DFT results

cubic MgTaRuPt (#216) by r2SCAN meta-GGA => cell volume V (Z = 4) 250.0 Å³
orthorhombic Ti3Ni2Al4 (#21) by EAM (force field) (remark: doubtful: it relaxed to a cell whose proportions differ from the given one's by over 8%) => conventional cell volume (Z = 2) 289.4 Å³, volume per atom 16.08 Å³
GeSb2S4 (R-3m) by r2SCAN+rVV10 => volume of the unit cell (hexagonal axes, Z = 3) 475.8 Å³, volume per atom 22.66 Å³
tetragonal BaCaZnAu2 (#119) by PET-OMAD-S (machine-learned potential) => unit cell volume (Z = 2) 254.3 Å³